Calculated properties

r²SCAN shifted to the HSE06 gap predicts that Ac(OH)2Cl in P21/m, No. 11 has a long-wavelength refractive index of 1.77, an ε∞ of 3.12, an index of refraction at 589 nm of 1.79, a static electronic birefringence of 0.021, a birefringence at 589 nm of 0.021 and an Abbe number of 55.
r²SCAN shifted to the HSE06 gap predicts that LaGdN2 in R-3m, No. 166 has a long-wavelength refractive index of 3.25, an ε∞ of 10.5, an index of refraction at 589 nm of 2.64, a static electronic birefringence of 0.033, a birefringence at 589 nm of 0.178 and a direct absorption edge (α = 1 μm⁻¹) of 0.93 eV.
r²SCAN shifted to the HSE06 gap gives CuMgF6 in P312, No. 149 a long-wavelength refractive index of 2.03, an ε∞ of 4.13, an index of refraction at 589 nm of 2.25, a static electronic birefringence of 0.158, a birefringence at 589 nm of 0.386 and a direct absorption edge (α = 1 μm⁻¹) of 1.82 eV.
r²SCAN+U shifted to the HSE06 gap predicts that sodium chromium diphosphate (NaCrP2O7) in P21/c, No. 14 has a long-wavelength refractive index of 1.67, an ε∞ of 2.80, an index of refraction at 589 nm of 1.69, a static electronic birefringence of 0.037, a birefringence at 589 nm of 0.040 and an Abbe number of 55.
r²SCAN+rVV10 shifted to the HSE06 gap predicts that K2TmSbTe4 in P2/m, No. 10 has a long-wavelength refractive index of 3.01, an ε∞ of 9.05, an index of refraction at 589 nm of 3.97, a static electronic birefringence of 0.410, a birefringence at 589 nm of 1.194 and a direct absorption edge (α = 1 μm⁻¹) of 1.91 eV.
r²SCAN+U shifted to the HSE06 gap predicts that ZnCoPdO4 in Imma has a long-wavelength refractive index of 2.69, an ε∞ of 7.21, an index of refraction at 589 nm of 2.72, a static electronic birefringence of 0.190, a birefringence at 589 nm of 0.176 and a direct absorption edge (α = 1 μm⁻¹) of 1.28 eV.
r²SCAN shifted to the HSE06 gap with spin–orbit coupling predicts that K2NaI3 in Immm, No. 71 has a long-wavelength refractive index of 1.76, an ε∞ of 3.11, an index of refraction at 589 nm of 1.81, a static electronic birefringence of 0.002, a birefringence at 589 nm of 0.002 and an Abbe number of 25.
r²SCAN shifted to the HSE06 gap gives KAmNb4O12 in Amm2, No. 38 a long-wavelength refractive index of 2.15, an ε∞ of 4.61, an index of refraction at 589 nm of 2.21, a static electronic birefringence of 0.051, a birefringence at 589 nm of 0.066 and a direct absorption edge (α = 1 μm⁻¹) of 3.64 eV.
r²SCAN+U shifted to the HSE06 gap predicts that V3O3(PO4) in R3m has a long-wavelength refractive index of 1.99, an ε∞ of 3.97, an index of refraction at 589 nm of 2.09, a static electronic birefringence of 0.053, a birefringence at 589 nm of 0.071 and an Abbe number of 11.
r²SCAN shifted to the HSE06 gap gives LiAuC2 in P-6m2 a long-wavelength refractive index of 2.30, an ε∞ of 5.28, an index of refraction at 589 nm of 2.51, a static electronic birefringence of 0.667, a birefringence at 589 nm of 0.778 and a direct absorption edge (α = 1 μm⁻¹) of 2.77 eV.
r²SCAN+U shifted to the HSE06 gap predicts that BiMg30NiO32 in Pmmm, No. 47 has a long-wavelength refractive index of 1.77, an ε∞ of 3.12, an index of refraction at 589 nm of 1.80, a static electronic birefringence of 0.005, a birefringence at 589 nm of 0.007 and a direct absorption edge (α = 1 μm⁻¹) of 4.86 eV.
r²SCAN shifted to the HSE06 gap with spin–orbit coupling predicts that W3MoTe4Se4 in P3m1 has a long-wavelength refractive index of 3.73, an ε∞ of 13.9, an index of refraction at 589 nm of 4.23, a static electronic birefringence of 0.784, a birefringence at 589 nm of 0.948 and a direct absorption edge (α = 1 μm⁻¹) of 1.30 eV.
r²SCAN+rVV10 shifted to the HSE06 gap predicts that C4H4F3LiO6S in P21/c, No. 14 has a long-wavelength refractive index of 1.50, an ε∞ of 2.26, an index of refraction at 589 nm of 1.51, a static electronic birefringence of 0.061, a birefringence at 589 nm of 0.063 and an Abbe number of 79.
r²SCAN+rVV10 shifted to the HSE06 gap predicts that niobium oxydichloride (NbOCl2) in C2, No. 5 has a long-wavelength refractive index of 2.27, an ε∞ of 5.17, an index of refraction at 589 nm of 2.46, a static electronic birefringence of 0.483, a birefringence at 589 nm of 0.728 and a direct absorption edge (α = 1 μm⁻¹) of 2.05 eV.
r²SCAN+rVV10 shifted to the HSE06 gap gives Rb2OsO2Br4 in I4/mmm, No. 139 a long-wavelength refractive index of 1.97, an ε∞ of 3.86, an index of refraction at 589 nm of 2.05, a static electronic birefringence of 0.088, a birefringence at 589 nm of 0.104 and an Abbe number of 15.
r²SCAN+rVV10 shifted to the HSE06 gap gives FrK5I6 in C2/m a long-wavelength refractive index of 1.73, an ε∞ of 2.98, an index of refraction at 589 nm of 1.76, a static electronic birefringence of 0.001, a birefringence at 589 nm of 0.001 and an Abbe number of 27.